First-principles data

| Compound | Space group | Method | Remark | Result |
|---|---|---|---|---|
| Sc3FeO | Pm-3m | DFT (PBEsol) | another spin order may be lower | net magnetisation per formula unit 1.11 μ_B |
| Sr2AuAs | Fm-3m | r2SCAN+rVV10 | - | net moment 0.00 μB/formula unit |
| LaPtAs | P-6m2 | r2SCAN+rVV10 | - | total magnetic moment per formula unit 0.00 μB |
| LiTi5N6 | C2/m | r2SCAN meta-GGA | - | total moment μ_tot 0.00 μB per formula unit |